Calculations on NaCu3F7 (C2/c) with r²SCAN yield a frequency of the highest phonon mode of 608 1/cm, a highest Γ-point LO phonon wavenumber of 608 1/cm, a first moment of the normalized phonon density of states of 258 1/cm, a Debye temperature ΘD based on the mean phonon frequency ⟨ω⟩ of 495 K, a largest phonon band gap of 0 1/cm and a ZPVE of 47.9 meV atom⁻¹.
With r²SCAN+U+rVV10, we obtain for TiBr2 (P-3m1) a frequency of the highest phonon mode of 261 1/cm, a highest Γ-point LO phonon wavenumber of 261 1/cm, a first moment of the normalized phonon density of states of 140 1/cm, a Debye temperature ΘD based on the mean phonon frequency ⟨ω⟩ of 268 K, a largest phonon band gap of 45 1/cm and a ZPVE of 26.0 meV atom⁻¹.
Calculations on Mn3(PO4)2 (P21/c) with r²SCAN+U yield a frequency of the highest phonon mode of 1123 1/cm, a first moment of the normalized phonon density of states of 449 1/cm, a Debye temperature ΘD based on the mean phonon frequency ⟨ω⟩ of 861 K, a largest phonon band gap of 320 1/cm, a ZPVE of 83.5 meV atom⁻¹ and a specific heat at constant volume at 298 K of 0.627 J/(g K).
Calculations on BaAlF6 (Fm-3m) with r²SCAN (remark: has imaginary modes; may be too low, without LO-TO splitting) yield a frequency of the highest phonon mode of 600 1/cm.
Calculations on Na2Cd(SO4)2·4H2O (P21/c) with r²SCAN yield a frequency of the highest phonon mode of 3515 1/cm, a highest Γ-point LO phonon wavenumber of 3515 1/cm, a first moment of the normalized phonon density of states of 839 1/cm, a Debye temperature ΘD based on the mean phonon frequency ⟨ω⟩ of 1610 K, a largest phonon band gap of 1637 1/cm and a ZPVE of 156.1 meV atom⁻¹.
Calculations on CoS2 (Pa-3) with r²SCAN yield a frequency of the highest phonon mode of 447 1/cm, a first moment of the normalized phonon density of states of 266 1/cm, a Debye temperature ΘD based on the mean phonon frequency ⟨ω⟩ of 510 K, a largest phonon band gap of 74 1/cm, a ZPVE of 49.5 meV atom⁻¹ and a specific heat at constant volume at 298 K of 0.526 J/(g K).
With r²SCAN, we obtain for SrAuIn (Pnma) a frequency of the highest phonon mode of 146 1/cm, a first moment of the normalized phonon density of states of 90 1/cm, a Debye temperature ΘD based on the mean phonon frequency ⟨ω⟩ of 173 K, a largest phonon band gap of 0 1/cm, a ZPVE of 16.7 meV atom⁻¹ and a specific heat at constant volume at 298 K of 0.184 J/(g K).
With r²SCAN, we obtain for CaBe2Ge2-type SrPd2Sb2 a frequency of the highest phonon mode of 181 1/cm.
With r²SCAN, we obtain for SrNiSn3 (I4mm) a frequency of the highest phonon mode of 222 1/cm, a first moment of the normalized phonon density of states of 118 1/cm, a Debye temperature ΘD based on the mean phonon frequency ⟨ω⟩ of 226 K, a largest phonon band gap of 11 1/cm, a ZPVE of 21.9 meV atom⁻¹ and a specific heat at constant volume at 298 K of 0.241 J/(g K).
Calculations on NaScGe2O6 (C2/c) with r²SCAN yield a frequency of the highest phonon mode of 936 1/cm, a highest Γ-point LO phonon wavenumber of 936 1/cm, a first moment of the normalized phonon density of states of 384 1/cm, a Debye temperature ΘD based on the mean phonon frequency ⟨ω⟩ of 737 K, a largest phonon band gap of 177 1/cm and a ZPVE of 71.5 meV atom⁻¹.
Calculations on Ag2TeS3 (Cc) with r²SCAN yield a frequency of the highest phonon mode of 367 1/cm, a highest Γ-point LO phonon wavenumber of 367 1/cm, a first moment of the normalized phonon density of states of 151 1/cm, a Debye temperature ΘD based on the mean phonon frequency ⟨ω⟩ of 289 K, a largest phonon band gap of 61 1/cm and a ZPVE of 28.0 meV atom⁻¹.
With r²SCAN, we obtain for MgZn3O4 (Pmn21) a frequency of the highest phonon mode of 630 1/cm, a highest Γ-point LO phonon wavenumber of 630 1/cm, a first moment of the normalized phonon density of states of 340 1/cm, a Debye temperature ΘD based on the mean phonon frequency ⟨ω⟩ of 651 K, a largest phonon band gap of 72 1/cm and a ZPVE of 63.2 meV atom⁻¹.
Calculations on SrSnB2S6 (R-3) with r²SCAN yield a frequency of the highest phonon mode of 873 1/cm, a highest Γ-point LO phonon wavenumber of 873 1/cm, a first moment of the normalized phonon density of states of 294 1/cm, a Debye temperature ΘD based on the mean phonon frequency ⟨ω⟩ of 565 K, a largest phonon band gap of 351 1/cm and a ZPVE of 54.7 meV atom⁻¹.
Calculations on ScAsO3 (R3m) with r²SCAN yield a frequency of the highest phonon mode of 790 1/cm, a highest Γ-point LO phonon wavenumber of 765 1/cm, a first moment of the normalized phonon density of states of 360 1/cm, a Debye temperature ΘD based on the mean phonon frequency ⟨ω⟩ of 690 K, a largest phonon band gap of 60 1/cm and a ZPVE of 66.9 meV atom⁻¹.
Calculations on LaCuO3 (Ama2) with r²SCAN yield a frequency of the highest phonon mode of 678 1/cm, a highest Γ-point LO phonon wavenumber of 678 1/cm, a first moment of the normalized phonon density of states of 330 1/cm, a Debye temperature ΘD based on the mean phonon frequency ⟨ω⟩ of 632 K, a largest phonon band gap of 11 1/cm and a ZPVE of 61.3 meV atom⁻¹.
With r²SCAN, we obtain for Al2TiO5 (Cmc21) a frequency of the highest phonon mode of 943 1/cm, a highest Γ-point LO phonon wavenumber of 943 1/cm, a first moment of the normalized phonon density of states of 452 1/cm, a Debye temperature ΘD based on the mean phonon frequency ⟨ω⟩ of 867 K, a largest phonon band gap of 0 1/cm and a ZPVE of 84.1 meV atom⁻¹.
With r²SCAN+rVV10, we obtain for In2Se5 (I4/m) a frequency of the highest phonon mode of 246 1/cm, a first moment of the normalized phonon density of states of 130 1/cm, a Debye temperature ΘD based on the mean phonon frequency ⟨ω⟩ of 249 K, a largest phonon band gap of 0 1/cm, a ZPVE of 24.1 meV atom⁻¹ and a specific heat at constant volume at 298 K of 0.269 J/(g K).
With r²SCAN, we obtain for Na2AlSi3O8(OH) (P-1) a frequency of the highest phonon mode of 2419 1/cm, a highest Γ-point LO phonon wavenumber of 2418 1/cm, a first moment of the normalized phonon density of states of 546 1/cm, a Debye temperature ΘD based on the mean phonon frequency ⟨ω⟩ of 1048 K, a largest phonon band gap of 1030 1/cm and a ZPVE of 101.6 meV atom⁻¹.
Calculations on Ca2LaAgF8 (I4/mmm) with r²SCAN yield a frequency of the highest phonon mode of 443 1/cm, a highest Γ-point LO phonon wavenumber of 442 1/cm, a first moment of the normalized phonon density of states of 224 1/cm, a Debye temperature ΘD based on the mean phonon frequency ⟨ω⟩ of 430 K, a largest phonon band gap of 0 1/cm and a ZPVE of 41.7 meV atom⁻¹.
Calculations on BaGa2Ge2O8 (P21/c) with r²SCAN yield a frequency of the highest phonon mode of 902 1/cm, a highest Γ-point LO phonon wavenumber of 902 1/cm, a first moment of the normalized phonon density of states of 380 1/cm, a Debye temperature ΘD based on the mean phonon frequency ⟨ω⟩ of 729 K, a largest phonon band gap of 124 1/cm and a ZPVE of 70.7 meV atom⁻¹.
With r²SCAN+rVV10, we obtain for Ca3AsBr3 (Pm-3m) a frequency of the highest phonon mode of 262 1/cm, a highest Γ-point LO phonon wavenumber of 259 1/cm, a first moment of the normalized phonon density of states of 133 1/cm, a Debye temperature ΘD based on the mean phonon frequency ⟨ω⟩ of 256 K, a largest phonon band gap of 0 1/cm and a ZPVE of 24.8 meV atom⁻¹.
Calculations on BaPH (R3m) with r²SCAN yield a frequency of the highest phonon mode of 2219 1/cm, a highest Γ-point LO phonon wavenumber of 2215 1/cm, a first moment of the normalized phonon density of states of 436 1/cm, a Debye temperature ΘD based on the mean phonon frequency ⟨ω⟩ of 835 K, a largest phonon band gap of 1683 1/cm and a ZPVE of 81.0 meV atom⁻¹.
Calculations on Sr3Mo2N6 (Imm2) with r²SCAN yield a frequency of the highest phonon mode of 934 1/cm, a highest Γ-point LO phonon wavenumber of 921 1/cm, a first moment of the normalized phonon density of states of 343 1/cm, a Debye temperature ΘD based on the mean phonon frequency ⟨ω⟩ of 657 K, a largest phonon band gap of 21 1/cm and a ZPVE of 63.7 meV atom⁻¹.
With r²SCAN, we obtain for KRuO4 (I41/a) (remark: may be too low, without LO-TO splitting) a frequency of the highest phonon mode of 924 1/cm.